Compound & Symmetry & Case & Method & Remark & Result \\
\hline
Zn8Se7S & F-43m, cubic & selenium self-interstitial, in the growth regime where the defect forms most readily & r2SCAN with HSE06 band edges & - & defect formation energy ΔHD,q (q = +2, EF = EV) 1.72 eV; defect formation energy ΔHD,q (q = -1, EF = EV) 5.41 eV \\
chalcopyrite MgSnP2 & - & oxygen dopant on a phosphorus site, in the growth regime where the defect forms most readily & r2SCAN with HSE06 band edges & - & defect formation energy ΔHD,q (q = +1, EF = EV) 2.00 eV; defect formation energy ΔHD,q (q = 0, EF = EV) 2.70 eV; defect formation energy ΔHD,q (q = -1, EF = EV) 3.92 eV \\
double perovskite Sr2DyNbO6 & - & hydrogen interstitial, in the growth regime where the defect forms most readily & r2SCAN with HSE06 band edges & - & defect formation energy ΔHD,q (q = +1, EF = EV) -1.98 eV; defect formation energy ΔHD,q (q = -1, EF = EV) 6.25 eV \\
ilmenite-type CaSnO3 & - & fluorine dopant on an oxygen site, in the growth regime where the defect forms most readily & r2SCAN with HSE06 band edges & further charges may be stable & defect formation energy ΔHD,q (q = +1, EF = EV) -2.37 eV; defect formation energy ΔHD,q (q = -1, EF = EV) 6.56 eV \\